Simulation summary

| crystal | symmetry | system | functional | result |
|---|---|---|---|---|
| Ag7Cu2 | #139 | - | DFT (r2SCAN) | free-carrier plasma energy without interband screening 8.82 eV; lowest unscreened intraband plasma energy over electric-field directions 8.67 eV; plasmonic quality factor −ε_1/ε_2 at 633 nm 7.9; solar-weighted absorptance of an optically thick sample 12 %; luminous transmittance of a 10 nm thick film 56 %; spectral width of the indefinite-permittivity range 0.00 eV |
| La2Au5Ge3 | P4mm | (102) surface | DFT (r2SCAN) | surface formation energy 0.85 J/m^2 |
| Ga2Mn2Si | #164 | (10-10) facet, 10.4 Å film | DFT (r2SCAN) | mean distance to the closest neighbouring atom 2.466 Å; z_max − z_min of the slab's atomic positions 9.454 Å; separation of the closest pair of atoms 2.407 Å |
| UCdBa2S5 | #36 | - | r2SCAN+rVV10 | electron effective mass m_e* along the a direction 3.6 m0; electron effective mass along the b axis 27 m0; electron effective mass m_e* along the c direction 29 m0 |